Simulation summary

We ran PBE on Co$_2$HfWO$_8$ (Amm2) (remark: not the ground state) and found that its net moment is 7.99 μB per formula unit.
When Ti$_6$InPbN (P4mm) is calculated with LDA, the total magnetic moment per formula unit is 0.00 μB.
We ran PBE on Fe$_3$Pt$_3$Sb$_2$As (P$\bar{6}$) (remark: another spin order may be lower) and found that its magnetic moment per formula unit is 8.05 μB.
When LaYIrO$_5$ (C2/m) is calculated with HSE06 (remark: the magnetic order is undecided), the total magnetic moment is 0.00 μB/formula unit.
We ran r2SCAN on Pr$_4$MgNi (F$\bar{4}$3m) (remark: 4f moments left out) and found that its magnetic moment per formula unit is 0.00 μB.
We ran vdW-DF2 on YbMn$_2$Sb$_2$ (P$\bar{3}$m1) (remark: 4f moments left out) and found that its net moment is 0.00 μB/formula unit.
We ran r2SCAN on CoAlGe (Pnma) and found that its magnetic moment per formula unit is 0.00 μB.
When V$_2$O$_2$BrCl (Pmm2) is calculated with r2SCAN+U+rVV10, the total magnetic moment is 0.00 μB/formula unit.